## I2PuSbSm (P3m1)
r2SCAN+rVV10 results
Pu-site m_spin magnitude (incl. SOC, excl. 4f moments): 5.03 μB
total spin magnetization (SOC included, 4f moments excluded): 5.54 μB per formula unit